## rock-salt AgCl [Fm-3m, #225]
DFT (LDA) results
unit cell volume (8 atoms): 153.3 Å³

## CdI2-type PdTe2
r²SCAN+rVV10 results
unit-cell volume (3 atoms): 73.49 Å³

## Ca4SbBiO [I4mm]
DFT (LDA) results
conventional cell volume (Z = 2): 343.0 Å³
volume per atom: 24.50 Å³

## rhombohedral CSi7 [R3, #146]
DFT-r2SCAN results
unit cell volume (hexagonal axes, Z = 3): 380.7 Å³
volume per atom: 15.86 Å³

## orthorhombic Ni2Th2CmN5 [Immm, #71]
DFT-r2SCAN results
unit cell volume (20 atoms): 268.2 Å³

## triclinic Ba2B10O17 [P-1, #2]
revPBE results
remark: it relaxed far from the starting structure
cell volume: 676.9 Å³
number of atoms in the cell: 58

## tetragonal TiTaC2 [P4/mmm, #123]
DFT-PBEsol results
unit cell volume: 41.84 Å³
number of formula units Z: 1

## monoclinic InGaAlAs3 [Cm, #8]
DFT-PBEsol results
conventional cell volume: 293.5 Å³
number of atoms in the cell: 12